DFT results

According to r²SCAN, harmonic, ZnPdF6 (R-3) has a top of the phonon spectrum by r2SCAN of 654 cm⁻¹, a lowest phonon among the waves that double the cell (negative if imaginary) by r2SCAN of 70 cm⁻¹, a ratio of the lowest phonon gap's upper edge to its lower (1 if there is no gap) by r2SCAN of 1.49, a root-mean-square displacement of F along one axis at 0 K by r2SCAN of 0.0626 Å, a mean frequency of F's phonons by r2SCAN of 324.1 cm⁻¹ and a mean force constant of F by r2SCAN of 151 N/m.

At the r²SCAN, harmonic level, orthorhombic Ba5In2Sb6 (Pbam) shows a top of the phonon spectrum by r2SCAN of 170 cm⁻¹, a lowest phonon among the waves that double the cell (negative if imaginary) by r2SCAN of 20 cm⁻¹, a ratio of the lowest phonon gap's upper edge to its lower (1 if there is no gap) by r2SCAN of 1, a root-mean-square displacement of Sb along one axis at 0 K by r2SCAN of 0.042 Å, a mean frequency of Sb's vibrations by r2SCAN of 95 cm⁻¹ and a mean force constant of Sb by r2SCAN of 73 N/m.

At the r²SCAN, harmonic level, DyNiAl (P-62m) shows a top of the phonon spectrum by r2SCAN of 324 cm⁻¹, a lowest phonon among the waves that double the cell (negative if imaginary) by r2SCAN of 60 cm⁻¹, a ratio of the lowest phonon gap's upper edge to its lower (1 if there is no gap) by r2SCAN of 1.1, a root-mean-square displacement of Ni along one axis at 0 K by r2SCAN of 0.04688 Å, a mean frequency of Ni's vibrations by r2SCAN of 143 cm⁻¹ and a mean force constant of Ni by r2SCAN of 76 N/m.

At the r²SCAN, harmonic level, orthorhombic LaGe (Cmcm) shows a top of the phonon spectrum by r2SCAN of 183 cm⁻¹, a lowest phonon among the waves that double the cell (negative if imaginary) by r2SCAN of 41 cm⁻¹, a ratio of the lowest phonon gap's upper edge to its lower (1 if there is no gap) by r2SCAN of 1, a root-mean-square displacement of Ge along one axis at 0 K by r2SCAN of 0.0448 Å, a mean frequency of Ge's vibrations by r2SCAN of 131 cm⁻¹ and a mean force constant of Ge by r2SCAN of 78 N/m.